Simulation summary

r²SCAN, harmonic, at constant volume run on ScPt5Ge (P4/mmm) finished: r2SCAN harmonic phonon heat capacity at 298 K = 166.6 J/(mol K)